First-principles data

Ba3SrMg2S6 in Cm was studied in r2SCAN+D4+SOC, where its unit cell volume equals 651.4 Å³ and its number of formula units Z equals 2.
monoclinic aluminium niobate in #12 was studied in HSE, where its cell volume equals 279.8 Å³ and its number of formula units Z equals 4.
Ti3Al in P63/mmc was studied in MEAM (force field), where its unit-cell volume (8 atoms) equals 135.8 Å³.
VNb2W3 in P4/mmm was studied in rev-vdW-DF2, where its unit-cell volume equals 96.59 Å³, its number of formula units Z equals 1 and its volume per atom equals 16.10 Å³.
titanium tantalum nitride (Ti5TaN6) in #164 was studied in SevenNet-l3i5 (machine-learned potential), where its volume of the conventional unit cell equals 117.6 Å³, its number of atoms in the cell equals 12 and its volume per atom equals 9.802 Å³.
Sc4Rh8Zn2AlGa in I4/mmm was studied in PET-OMat-S (machine-learned potential), where its cell volume equals 485.7 Å³ and its number of atoms in the cell equals 32.
La24Ga7SbO48 in #8 was studied in GGA-PBEsol, where its unit cell volume (160 atoms) equals 2498 Å³ and its volume per atom equals 15.61 Å³.
Within MS-B86bl, caesium silver bismuth chloride double perovskite is found to have a unit cell volume (Z = 4) of 1356 Å³.
Within HSE, AgCuS (copper silver sulfide) in #63 is found to have a volume of the conventional unit cell of 230.6 Å³, a number of formula units Z of 4 and a volume per atom of 19.22 Å³.
Within r²SCAN, tetragonal yttrium dicarbide in #139 is found to have a cell volume V of 83.56 Å³ and a number of formula units Z of 2.
LiCl (lithium chloride) in #194 was studied in PET-OMat-S+D3(BJ) (machine-learned potential), where its unit cell volume equals 63.30 Å³ and its number of formula units Z equals 2.
intermetallic Hf3Ti3Fe4Ni2 in #139 was studied in HISS, where its volume of the conventional unit cell equals 341.6 Å³ and its number of formula units Z equals 2.